Computed values

r²SCAN predicts that Cu2SCl [P-4m2] has a polarization-dependent reflectance difference (555 nm) of 11 points.